Calculated properties

r2SCAN gives Ga2Al4P5As [P3m1] a total (electronic + ionic) dielectric constant of 10.3. Experimentally, CaTiO3 (perovskite, Pnma) has a static permittivity of 165 (298 K). r2SCAN predicts that rhombohedral CaTiO₃ [R3c, #161] has a total (electronic + ionic) dielectric constant of 52.5. r2SCAN gives Sr3P3N7 [P2/c] a total (electronic + ionic) dielectric constant of 12.6. r2SCAN gives rhombohedral NaBa₃NbO₆ [R-3c, #167] a total (electronic + ionic) dielectric constant of 22.0. r2SCAN predicts that rock salt RaSe has a total (electronic + ionic) dielectric constant of 12.3. r2SCAN predicts that Sr2SnO2S2 [C2/m] has a total (electronic + ionic) dielectric constant of 17.4. Experimentally, unstrained BiVO4 (monoclinic scheelite) has a static permittivity of 68 (ceramic, at microwave frequency). r²SCAN+D3(BJ) gives tetragonal scheelite BiVO₄ (ε = +2% along [001], all other strain components zero) a total (electronic + ionic) dielectric constant of 103.2. PBEsol gives RbClF [I4/mmm] a total (electronic + ionic) dielectric constant of 8.5.